Computed values

- YAuPb (F-43m): PBE unit cell volume 322.6 Å³, number of formula units Z 4
- BaAg<sub>2</sub>SiSeS<sub>3</sub> (Cm): r2SCAN+rVV10 cell volume V (Z = 2) 374.1 Å³
- HfMnCuRh (F-43m): LDA volume of the unit cell 230.2 Å³, number of atoms in the cell 16
- Pa<sub>2</sub>GeO<sub>6</sub> (P-1): r2SCAN volume of the conventional unit cell 271.1 Å³, number of formula units Z 2
- Hf<sub>3</sub>BN<sub>2</sub> (P-3m1): r2SCAN unit cell volume 74.52 Å³, number of atoms in the cell 6, volume per atom 12.42 Å³
- Cs<sub>3</sub>Np<sub>2</sub>ZrSe<sub>6</sub> (C2/m): r2SCAN+rVV10 volume of the unit cell 767.0 Å³, number of formula units Z 2, volume per atom 31.96 Å³
- Ba<sub>2</sub>Ru<sub>2</sub>ZnSb<sub>4</sub> (P4mm): r2SCAN unit cell volume 1960 Å³, number of formula units Z 8
- cobalt arsenic sulfide (P2<sub>1</sub>3): r2SCAN+rVV10 volume of the conventional unit cell (Z = 4) 170.3 Å³
- Pb<sub>4</sub>MgTeSe<sub>4</sub> (I4/m): PBEsol volume of the conventional unit cell (Z = 2) 558.5 Å³
- TeI2 (P42/mnm): r2SCAN+D3(BJ) volume of the unit cell (6 atoms) 295.0 Å³, volume per atom 49.16 Å³
- ordered Sc<sub>0.5</sub>In<sub>0.5</sub>N (R3m): PBEsol cell volume V (hexagonal axes, 24 atoms) 355.3 Å³, volume per atom 14.81 Å³
- Na<sub>11</sub>Mn<sub>8</sub>(PO<sub>4</sub>)P<sub>8</sub> (P2): r2SCAN volume of the unit cell (Z = 1) 581.4 Å³
- ditungsten boride (Fddd): r2SCAN unit cell volume (48 atoms) 589.0 Å³, volume per atom 12.27 Å³
- ilmenite-type MgGeO3 (R-3): rigid-ion Morse (force field) cell volume (hexagonal axes) 297.7 Å³, number of formula units Z 6
- 1T-Sc<sub>2</sub>CCl<sub>2</sub>: rev-vdW-DF2 volume of the unit cell 89.34 Å³, number of atoms in the cell 5, volume per atom 17.87 Å³
- Sn<sub>3</sub>Ge<sub>4</sub> (C2/m): PET-MAD-S 1.6 (machine-learned potential) unit-cell volume 788.4 Å³, number of formula units Z 4
- CuAg4Au4 (I4/mmm): r2SCAN volume of the conventional unit cell (Z = 2) 302.0 Å³
- L12 PdCu3 (Pm-3m): HSEsol volume of the unit cell 49.20 Å³, number of atoms in the cell 4, volume per atom 12.30 Å³
- Mn<sub>2</sub>FeNi<sub>3</sub> (Pmmm): PBEsol unit cell volume (Z = 1) 63.39 Å³, volume per atom 10.57 Å³
- InTeBr (P21/c): r2SCAN+rVV10 volume of the unit cell (Z = 4) 416.9 Å³, volume per atom 34.74 Å³
- Rb<sub>2</sub>Nb<sub>3</sub>Re<sub>3</sub>Te<sub>6</sub> (P-6): r2SCAN conventional cell volume 407.1 Å³, number of atoms in the cell 14
- Ag12Sn3Sb (Pmm2): PBEsol unit cell volume (Z = 1) 292.2 Å³
- ClBr (P21/c): rev-vdW-DF2 cell volume 251.3 Å³, number of formula units Z 4, volume per atom 31.41 Å³
- SrCaSn<sub>2</sub>O<sub>6</sub> (Imm2): LDA volume of the conventional unit cell 250.3 Å³, number of formula units Z 2
- NaSr<sub>2</sub>InI<sub>2</sub>Br<sub>4</sub> (P1): LDA conventional cell volume (10 atoms) 356.3 Å³
- ZnFe(CO<sub>3</sub>)<sub>2</sub> (R-3): r2SCAN+U unit cell volume (hexagonal axes, Z = 3) 287.1 Å³
- KCu<sub>6</sub>P<sub>2</sub> (P4/mmm): r2SCAN unit cell volume 146.7 Å³, number of atoms in the cell 9, volume per atom 16.30 Å³
- aluminium vanadate (P-1): r2SCAN+U conventional cell volume (36 atoms) 424.8 Å³
- ordered Hf<sub>0.5</sub>Ti<sub>0.5</sub>O<sub>2</sub> (Pc): r2SCAN volume of the conventional unit cell 128.1 Å³, number of atoms in the cell 12, volume per atom 10.68 Å³
- AgCuBr<sub>2</sub> (P3m1): PET-OMat-S (machine-learned potential) conventional cell volume (Z = 1) 107.0 Å³
- Ag<sub>3</sub>Al (Pmm2): MS-B86bl volume of the unit cell 66.45 Å³, number of formula units Z 1
- Sn2HfF8 (C2/m): rev-vdW-DF2 volume of the conventional unit cell 374.7 Å³, number of atoms in the cell 22